Computed values

NaNiO2 [P-1] by DFT (PBEsol) → unit cell volume (Z = 1) 39.16 Å³
Au2Se3 [Fdd2] by DFT (PBEsol) → unit cell volume (Z = 8) 905.8 Å³
simple hexagonal Sn by DFT (PBEsol) → unit cell volume (1 atom) 26.91 Å³
cubic BaF2 [Fm-3m] by DFT-LDA → unit cell volume (Z = 4) 218.9 Å³
Pt2AgGa [I4/mcm] by DFT (r2SCAN) → unit cell volume (16 atoms) 247.4 Å³
BaRhSi3 [I4mm] by DFT (PBEsol) → unit cell volume (10 atoms) 188.0 Å³, volume per atom 18.80 Å³
LiCa2ICl4 [P-1] by r2SCAN+rVV10 → unit cell volume 472.8 Å³, number of atoms in the cell 16, volume per atom 29.55 Å³
AuSn3Sb [P21/c] by DFT (PBEsol) → unit cell volume (20 atoms) 533.6 Å³
Rb4PtC2I2 [C2/m] by r2SCAN+rVV10 → unit cell volume (18 atoms) 681.7 Å³
TiTaCrRh [F-43m] by DFT (r2SCAN) → unit cell volume 235.0 Å³, number of formula units Z 4
H3GaO3 [P2_1/c] by PET-OMat-S+D3(BJ) (machine-learned potential) → unit cell volume (Z = 4) 220.1 Å³
Nb3VW4 [P4/mmm] by DFT (r2SCAN) → unit cell volume (Z = 1) 129.8 Å³, volume per atom 16.23 Å³
ScSeH [P-6m2] by hybrid DFT (HSE06) → unit cell volume 41.37 Å³, number of atoms in the cell 3, volume per atom 13.79 Å³
fluorite-type CuAl2 [Fm-3m] by hybrid DFT (HSE06) → unit cell volume 191.2 Å³, number of formula units Z 4
NaBaSnNbO6 [F-43m] by DFT (PBEsol) → unit cell volume 526.4 Å³, number of atoms in the cell 40
HfNb2CN2 [P-3m1] by DFT (r2SCAN) → unit cell volume 67.65 Å³, number of atoms in the cell 6
SrPd2Ge2 [I4/mmm] by r2SCAN+rVV10 → unit cell volume 195.8 Å³, number of atoms in the cell 10
Li15Cu8Sn6 [P-3] by DFT (r2SCAN) → unit cell volume 462.3 Å³, number of atoms in the cell 29
Sr5PbSe6 [P-31m] by hybrid DFT (HSE06) → unit cell volume (Z = 1) 372.1 Å³, volume per atom 31.01 Å³
Si [P43212] by DFT (PBE) → unit cell volume (12 atoms) 220.3 Å³, volume per atom 18.36 Å³
CoPtNi2Si4 [Pm] by DFT (r2SCAN) → unit cell volume 100.7 Å³, number of formula units Z 1
Al3As2Sb [P3m1] by DFT (PBE) → unit cell volume (6 atoms) 153.8 Å³
SnPtS4 [P2/m] by DFT-LDA → unit cell volume 116.5 Å³, number of formula units Z 1
NaBaAgHfS4 [P-42c] by MACE-MPA-0 (machine-learned potential) → unit cell volume 424.9 Å³, number of formula units Z 2